{"formula": "monoclinic InAlTe3", "sg": "Cc", "case": "V_In defect, in the growth that favours it most", "xc": "r²SCAN+rVV10 with HSE06 band edges", "defect formation energy ΔHD,q (q = +1, EF = EV) [eV]": 1.16, "defect formation energy ΔHD,q (q = -1, EF = EV) [eV]": 1.90, "defect formation energy ΔHD,q (q = -2, EF = EV) [eV]": 2.90, "defect formation energy ΔHD,q (q = -3, EF = EV) [eV]": 4.10}
{"formula": "tetragonal LaNiGe", "sg": "I41md", "xc": "DFT-r2SCAN", "unsigned quadrupole coupling constant (QCC) of Ni [MHz]": 23.2, "highest ν_NQR(Ni) [MHz]": 11.7, "electric field gradient Vzz at Ge [×10²¹ V/m²]": 3.74, "asymmetry parameter of the electric field gradient at Ge": 0.26, "unsigned quadrupole coupling constant (QCC) of Ge [MHz]": 17.7, "highest ν_NQR(Ge) [MHz]": 2.94}